{"formula": "YSi5", "sg": "P-4m2", "xc": "r2SCAN", "volume of the unit cell [Å³]": 117.9, "number of formula units Z": 1}
{"formula": "rhombohedral LuOH", "sg": "R-3m, #166", "xc": "PBEsol", "volume of the unit cell (hexagonal axes, 18 atoms) [Å³]": 206.6}
{"formula": "monoclinic Ti5Mo2C3N4", "sg": "Cm, #8", "xc": "MACE-MPA-0 (machine-learned potential)", "volume of the unit cell (28 atoms) [Å³]": 276.4, "volume per atom [Å³]": 9.870}
{"formula": "SrLaAgSe3", "sg": "Cmcm", "xc": "r²SCAN+rVV10", "volume of the unit cell (24 atoms) [Å³]": 653.0, "volume per atom [Å³]": 27.21}
{"formula": "cubic Ti6InSn", "sg": "Pm-3, #200", "xc": "SevenNet-l3i5 (machine-learned potential)", "volume of the unit cell [Å³]": 144.2, "number of formula units Z": 1}
{"formula": "monoclinic FeNbBr6", "sg": "C2/m, #12", "xc": "r²SCAN+U", "volume of the unit cell [Å³]": 505.8, "number of atoms in the cell": 16}
{"formula": "monoclinic La2MgMoO6", "sg": "P2_1/c, #14", "xc": "r²SCAN+U", "volume of the unit cell [Å³]": 254.8, "number of formula units Z": 2}
{"formula": "tetragonal AgIn16Ga15Sb32", "sg": "I-4m2, #119", "xc": "r²SCAN+rVV10", "volume of the unit cell (Z = 2) [Å³]": 4033, "volume per atom [Å³]": 31.51}